DFT results

DFT (r2SCAN) run on Ar4 K2 Te1 (P-6m2, no. 187) finished: volume of the conventional unit cell (Z = 1) = 267.3 Å³
r²SCAN+U run on Mo1 O5 Se1 (Cm, no. 8) finished: unit-cell volume = 471.0 Å³, number of formula units Z = 4, volume per atom = 16.82 Å³
DFT (PBEsol) run on Pb2ZrTiO6 (lead zirconate titanate 50/50) (P4mm, no. 99) finished: cell volume V (10 atoms) = 135.1 Å³
DFT (PBEsol) run on titanium tin telluride Ti6SnTe2 (P-62m, no. 189) finished: volume of the conventional unit cell (Z = 1) = 165.7 Å³
HSE03 run on CaNiPN (P4/nmm) finished: unit-cell volume = 107.5 Å³, number of atoms in the cell = 8
PBE0 run on D88 Zr5Si3 finished: unit cell volume = 305.1 Å³, number of atoms in the cell = 16
DFT (r2SCAN) run on titanium iron hydride TiFeH3 (P4mm, no. 99) finished: volume of the unit cell = 34.95 Å³, number of formula units Z = 1
r²SCAN+D3(BJ) run on Ag2 Bi2 O4 Se2 Zr1 (I4/mmm, no. 139) finished: unit-cell volume (22 atoms) = 360.2 Å³
DFT (r2SCAN) run on S5 Se2 Te1 Zn8 (P1, no. 1) finished: unit cell volume = 341.8 Å³, number of atoms in the cell = 16
r²SCAN+rVV10 run on CH4O7P2Pu (P-1, no. 2) finished: unit cell volume (60 atoms) = 640.8 Å³
DFT (r2SCAN) run on C2 Si1 Sn1 Y6 (Fm-3m, no. 225) finished: unit-cell volume = 909.3 Å³, number of formula units Z = 4
r²SCAN+rVV10 run on lithium manganese telluride LiMnTe2 (P3m1, no. 156) finished: cell volume V = 118.7 Å³, number of atoms in the cell = 4, volume per atom = 29.68 Å³